Computed values

## CuAg2Zn3 [Cmmm]
DFT (r2SCAN) results
unscreened free-electron (Drude) plasma energy: 8.02 eV
minimum unscreened ħω_p over polarizations: 7.21 eV
energy of the lowest-lying plasmon: 11.18 eV
plasmonic FOM (−Re ε/Im ε) at 633 nm: 3.5
total solar absorptance of an opaque surface: 19 %
fraction of daylight transmitted by a 10-nm-thick film: 46 %

## ordered CaPt<sub>3</sub>As<sub>0.5</sub>P<sub>0.5</sub> [Pmmn]
DFT (r2SCAN) results
unscreened free-electron (Drude) plasma energy: 3.77 eV
minimum unscreened ħω_p over polarizations: 3.19 eV
plasmonic FOM (−Re ε/Im ε) at 633 nm: 0.14
total solar absorptance of an opaque surface: 41 %
fraction of daylight transmitted by a 10-nm-thick film: 28 %
hyperbolic bandwidth: 0.00 eV

## Mn<sub>3</sub>Fe [Cmmm]
DFT (r2SCAN) results
unscreened free-electron (Drude) plasma energy: 3.24 eV
minimum unscreened ħω_p over polarizations: 2.73 eV
energy of the lowest-lying plasmon: 11.09 eV
total solar absorptance of an opaque surface: 40 %
fraction of daylight transmitted by a 10-nm-thick film: 16 %
hyperbolic bandwidth: 0.00 eV

## La<sub>3</sub>RuIn [P6<sub>3</sub>/mmc]
DFT (r2SCAN) results
unscreened free-electron (Drude) plasma energy: 2.11 eV
minimum unscreened ħω_p over polarizations: 2.05 eV
energy of the lowest-lying plasmon: 10.68 eV
plasmonic FOM (−Re ε/Im ε) at 633 nm: 0.22
total solar absorptance of an opaque surface: 42 %
fraction of daylight transmitted by a 10-nm-thick film: 29 %

## Sr<sub>3</sub>Ca<sub>2</sub>Ag<sub>4</sub> [C2/m]
DFT (r2SCAN) results
unscreened free-electron (Drude) plasma energy: 3.42 eV
minimum unscreened ħω_p over polarizations: 2.71 eV
energy of the lowest-lying plasmon: 4.18 eV
transparency bandwidth above the plasmon resonance: 0.00 eV
plasmonic FOM (−Re ε/Im ε) at 633 nm: 1.2
total solar absorptance of an opaque surface: 29 %

## ZrPt<sub>2</sub>Zn<sub>2</sub> [P2<sub>1</sub>/m]
DFT (r2SCAN) results
unscreened free-electron (Drude) plasma energy: 4.01 eV
minimum unscreened ħω_p over polarizations: 3.42 eV
energy of the lowest-lying plasmon: 13.33 eV
total solar absorptance of an opaque surface: 46 %
fraction of daylight transmitted by a 10-nm-thick film: 24 %
hyperbolic bandwidth: 0.00 eV

## Ca<sub>5</sub>LaZn<sub>6</sub> [Cmmm]
DFT (r2SCAN) results
unscreened free-electron (Drude) plasma energy: 3.88 eV
minimum unscreened ħω_p over polarizations: 3.77 eV
energy of the lowest-lying plasmon: 11.55 eV
plasmonic FOM (−Re ε/Im ε) at 633 nm: 0.46
total solar absorptance of an opaque surface: 33 %
fraction of daylight transmitted by a 10-nm-thick film: 35 %

## Ta<sub>2</sub>MoIr [Fm-3m]
DFT (r2SCAN) results
unscreened free-electron (Drude) plasma energy: 4.83 eV
energy of the lowest-lying plasmon: 16.22 eV
total solar absorptance of an opaque surface: 42 %
fraction of daylight transmitted by a 10-nm-thick film: 10 %
mean ε2 over 800–2500 nm (interband only, no Drude term): 20

## ZrSnPo [P4/nmm]
r²SCAN+rVV10 results
unscreened free-electron (Drude) plasma energy: 2.47 eV
minimum unscreened ħω_p over polarizations: 0.91 eV
total solar absorptance of an opaque surface: 51 %
fraction of daylight transmitted by a 10-nm-thick film: 20 %
mean ε2 over 800–2500 nm (interband only, no Drude term): 13

## La<sub>4</sub>AuAl<sub>3</sub> [P4/mmm]
DFT (r2SCAN) results
unscreened free-electron (Drude) plasma energy: 3.22 eV
minimum unscreened ħω_p over polarizations: 3.15 eV
energy of the lowest-lying plasmon: 11.84 eV
plasmonic FOM (−Re ε/Im ε) at 633 nm: 0.30
total solar absorptance of an opaque surface: 38 %
fraction of daylight transmitted by a 10-nm-thick film: 20 %

## Nb4GaB2P [P-6m2]
DFT (r2SCAN) results
unscreened free-electron (Drude) plasma energy: 2.17 eV
minimum unscreened ħω_p over polarizations: 2.05 eV
energy of the lowest-lying plasmon: 20.40 eV
total solar absorptance of an opaque surface: 48 %
fraction of daylight transmitted by a 10-nm-thick film: 23 %
hyperbolic bandwidth: 0.00 eV

## MoPd4 [I4/m]
DFT (r2SCAN) results
unscreened free-electron (Drude) plasma energy: 4.12 eV
energy of the lowest-lying plasmon: 9.11 eV
plasmonic FOM (−Re ε/Im ε) at 633 nm: 0.04
total solar absorptance of an opaque surface: 32 %
fraction of daylight transmitted by a 10-nm-thick film: 7 %
hyperbolic bandwidth: 0.00 eV

## Ag<sub>2</sub>CuAl [P4mm]
DFT (r2SCAN) results
unscreened free-electron (Drude) plasma energy: 7.57 eV
minimum unscreened ħω_p over polarizations: 7.06 eV
energy of the lowest-lying plasmon: 10.41 eV
plasmonic FOM (−Re ε/Im ε) at 633 nm: 1.1
total solar absorptance of an opaque surface: 25 %
fraction of daylight transmitted by a 10-nm-thick film: 27 %

## La<sub>6</sub>SiP<sub>2</sub>Te<sub>3</sub> [C2/m]
r²SCAN+rVV10 results
unscreened free-electron (Drude) plasma energy: 3.23 eV
minimum unscreened ħω_p over polarizations: 2.74 eV
energy of the lowest-lying plasmon: 14.25 eV
total solar absorptance of an opaque surface: 68 %
fraction of daylight transmitted by a 10-nm-thick film: 56 %
hyperbolic bandwidth: 0.00 eV

## SrRh6SiBi3 [P-6m2]
DFT (r2SCAN) results
unscreened free-electron (Drude) plasma energy: 3.11 eV
minimum unscreened ħω_p over polarizations: 2.90 eV
energy of the lowest-lying plasmon: 15.40 eV
total solar absorptance of an opaque surface: 43 %
fraction of daylight transmitted by a 10-nm-thick film: 20 %
hyperbolic bandwidth: 0.00 eV

## YSc<sub>2</sub>Ni<sub>4</sub>Si<sub>4</sub> [Immm]
DFT (r2SCAN) results
unscreened free-electron (Drude) plasma energy: 2.76 eV
minimum unscreened ħω_p over polarizations: 2.06 eV
energy of the lowest-lying plasmon: 17.25 eV
total solar absorptance of an opaque surface: 50 %
fraction of daylight transmitted by a 10-nm-thick film: 23 %
hyperbolic bandwidth: 0.00 eV

## La<sub>2</sub>Rh<sub>7</sub> [R-3m]
DFT (r2SCAN) results
unscreened free-electron (Drude) plasma energy: 3.43 eV
minimum unscreened ħω_p over polarizations: 2.43 eV
energy of the lowest-lying plasmon: 10.39 eV
plasmonic FOM (−Re ε/Im ε) at 633 nm: 0.40
total solar absorptance of an opaque surface: 33 %
fraction of daylight transmitted by a 10-nm-thick film: 18 %

## Ca<sub>2</sub>Cu<sub>3</sub>ZnGe<sub>4</sub> [P-4m2]
DFT (r2SCAN) results
unscreened free-electron (Drude) plasma energy: 5.22 eV
minimum unscreened ħω_p over polarizations: 3.97 eV
energy of the lowest-lying plasmon: 14.54 eV
plasmonic FOM (−Re ε/Im ε) at 633 nm: 0.55
total solar absorptance of an opaque surface: 39 %
fraction of daylight transmitted by a 10-nm-thick film: 46 %

## Ni<sub>8</sub>PtP<sub>2</sub> [Cm]
DFT (r2SCAN) results
unscreened free-electron (Drude) plasma energy: 2.66 eV
minimum unscreened ħω_p over polarizations: 2.12 eV
energy of the lowest-lying plasmon: 18.15 eV
plasmonic FOM (−Re ε/Im ε) at 633 nm: 0.34
total solar absorptance of an opaque surface: 37 %
fraction of daylight transmitted by a 10-nm-thick film: 25 %

## Sc<sub>2</sub>Zn<sub>7</sub> [Cmcm]
DFT (r2SCAN) results
unscreened free-electron (Drude) plasma energy: 3.09 eV
minimum unscreened ħω_p over polarizations: 2.97 eV
energy of the lowest-lying plasmon: 13.10 eV
plasmonic FOM (−Re ε/Im ε) at 633 nm: 0.20
total solar absorptance of an opaque surface: 37 %
fraction of daylight transmitted by a 10-nm-thick film: 18 %

## La<sub>3</sub>RhIn<sub>3</sub>Pb<sub>2</sub> [P-62m]
DFT (r2SCAN) results
unscreened free-electron (Drude) plasma energy: 2.51 eV
minimum unscreened ħω_p over polarizations: 2.22 eV
energy of the lowest-lying plasmon: 11.71 eV
total solar absorptance of an opaque surface: 47 %
fraction of daylight transmitted by a 10-nm-thick film: 23 %
hyperbolic bandwidth: 0.00 eV

## Zr<sub>4</sub>ZnIn [C2/m]
DFT (r2SCAN) results
unscreened free-electron (Drude) plasma energy: 3.35 eV
minimum unscreened ħω_p over polarizations: 2.50 eV
energy of the lowest-lying plasmon: 15.34 eV
total solar absorptance of an opaque surface: 42 %
fraction of daylight transmitted by a 10-nm-thick film: 24 %
hyperbolic bandwidth: 0.00 eV

## ordered Zr<sub>0.2</sub>Ti<sub>0.8</sub> [I4/m]
DFT (r2SCAN) results
unscreened free-electron (Drude) plasma energy: 3.43 eV
minimum unscreened ħω_p over polarizations: 3.12 eV
energy of the lowest-lying plasmon: 9.14 eV
plasmonic FOM (−Re ε/Im ε) at 633 nm: 0.17
total solar absorptance of an opaque surface: 37 %
fraction of daylight transmitted by a 10-nm-thick film: 24 %

## BaAuAlSn2 [I4mm]
DFT (r2SCAN) results
unscreened free-electron (Drude) plasma energy: 5.30 eV
minimum unscreened ħω_p over polarizations: 3.71 eV
energy of the lowest-lying plasmon: 11.27 eV
plasmonic FOM (−Re ε/Im ε) at 633 nm: 0.05
total solar absorptance of an opaque surface: 39 %
fraction of daylight transmitted by a 10-nm-thick film: 25 %